DFT results

* Bi₂S₆O₂₁ (P1̄): r2SCAN+rVV10 elastic constant (C11) 66.7 GPa, elastic constant (C12) 22.7 GPa, elastic constant (C13) 19.9 GPa, elastic constant (C22) 83.6 GPa, elastic constant (C23) 33.1 GPa, elastic constant (C33) 55.4 GPa
* C₁₄H₃₂B₂CoO₁₈ (P1̄): r2SCAN+rVV10 mean Bader charge (Co) 1.47 e, mean Bader charge (H) 0.49 e, mean Bader charge (B) 2.30 e, mean Bader charge (C) 0.12 e, mean Bader charge (O) -1.31 e
* TlAgTe (Pnma), Sr on Ag's site: HSE06 transition level above valence band (+1/0) 1.08 eV, transition level below conduction band (+1/0) 0.00 eV
* amorphous B₀.₇Ca₀.₃O₁.₃₅/GaN: r2SCAN with hybrid band edges (remark: a learned potential made the glass) hole barrier 1.737 eV
* CsKPdSi2 (P3m1), on the lattice of CsRbPdSi2: r2SCAN mean electron effective mass 0.34 m_e
* BiOS (1 0 1) (I4/mmm), Bi-terminated, with O beneath: r2SCAN+rVV10 surface energy 0.7 J/m2
* PdNiTa (Cmcm): r2SCAN mean Bader basin volume (Ta) 13.6 Å³, mean Bader basin volume (Ni) 12.8 Å³, mean Bader basin volume (Pd) 15.9 Å³
* rutile MgF₂ (P4₂/mnm), interstitial F: r2SCAN with HSE06 band edges transition level above valence band (+1/0) 0.79 eV, transition level below conduction band (+1/0) 8.69 eV, transition level above valence band (0/-1) 3.19 eV, transition level below conduction band (0/-1) 6.28 eV